Simulation summary

Compound; Symmetry; Functional; Remark; Highest-frequency Γ mode without LO–TO splitting [1/cm]
ScCrTeO6; P-31c, no. 163; r2SCAN+U; without LO-TO splitting; 750
Ga7As3Bi4; R3m, no. 160; PET-OMAD-S (machine-learned potential); without LO-TO splitting; 245